PBEsol+DMFT run on intermetallic TaIr₂Co (space group #40) finished: electronic heat capacity coefficient γ = 6.420 mJ/(mol K²)
PBEsol+DMFT run on 211 MAX phase V₂AlC, biaxial ε∥ = -1%, (101̄0) plane finished: electronic heat capacity coefficient γ = 6.936 mJ/(mol K²) [lab value: unstrained V2AlC (MAX phase, P63/mmc): Sommerfeld coefficient = 9.08 mJ/(mol K²) (low-temperature heat capacity)]
DFT (r2SCAN) run on gold tin germanide Au₁₄SnGe (space group #38) finished: energy above hull = 65 meV/atom, cohesive energy = 3.39 eV/atom, states at Fermi level = 0.27 per eV per atom, unenhanced Sommerfeld coefficient = 10.2 mJ/(mol K²), density = 17.07 g/cm³, formation energy with spin-orbit coupling = 0.053 eV/atom
DFT (r2SCAN) run on strontium yttrium nickel germanide SrYNi₂Ge₄ (space group #38) finished: energy above hull = 20 meV/atom, cohesive energy = 4.48 eV/atom, states at Fermi level = 0.37 per eV per atom, unenhanced Sommerfeld coefficient = 7.04 mJ/(mol K²), density = 6.53 g/cm³
r2SCAN+rVV10 run on amorphous Al59La41 oxide (remark: a learned potential made the glass) finished: vibrational entropy at 300 K = 2.27 k_B per atom, zero-point energy = 74.3 meV/atom
DFT (r2SCAN) run on MgSe₂O₇ (space group #2) finished: isochoric heat capacity (50 K) = 36 J/(mol K), isochoric heat capacity (100 K) = 81 J/(mol K), isochoric heat capacity (200 K) = 144 J/(mol K), isochoric heat capacity (298 K) = 178 J/(mol K), isochoric heat capacity (600 K) = 223 J/(mol K), isochoric heat capacity (1000 K) = 239 J/(mol K)
DFT (r2SCAN) run on CrNb₄C₂S₄ (space group #10) finished: energy above hull = 15 meV/atom, cohesive energy = 6.14 eV/atom, states at Fermi level = 0.37 per eV per atom, unenhanced Sommerfeld coefficient = 9.6 mJ/(mol K²), density = 5.78 g/cm³
PBEsol+DMFT run on YRuPO (space group #129), biaxial ε∥ = +0.5%, (001) plane finished: electronic heat capacity coefficient γ = 4.032 mJ/(mol K²)
DFT (r2SCAN) run on intermetallic La₃Mg₂Pt₃In (space group #38) finished: energy above hull = 0.0 meV/atom, cohesive energy = 4.86 eV/atom, states at Fermi level = 0.67 per eV per atom, unenhanced Sommerfeld coefficient = 14.22 mJ/(mol K²), density = 9.06 g/cm³, formation energy with spin-orbit coupling = -0.991 eV/atom
DFT (r2SCAN) run on intermetallic IrPtCuGa (space group #216) finished: energy above hull = 53 meV/atom, cohesive energy = 5.22 eV/atom, states at Fermi level = 0.33 per eV per atom, unenhanced Sommerfeld coefficient = 3.08 mJ/(mol K²), density = 15.93 g/cm³, formation energy with spin-orbit coupling = -0.309 eV/atom
DFT (r2SCAN) run on RhPd2Sb6 (space group P-31m) finished: energy above hull = 88 meV/atom, cohesive energy = 3.53 eV/atom, states at Fermi level = 0.40 per eV per atom, unenhanced Sommerfeld coefficient = 8.46 mJ/(mol K²), density = 8.22 g/cm³, formation energy with spin-orbit coupling = -0.316 eV/atom
r2SCAN, harmonic run on barium platinum gallium oxide Ba₂PtGaO₂ (space group #129) finished: ratio of the lowest phonon gap's upper edge to its lower (1 if there is no gap) by r2SCAN = 1.42, zero-point energy by r2SCAN = 30.6 meV per atom, vibrational entropy at 298 K by r2SCAN = 215.4 J/(mol K)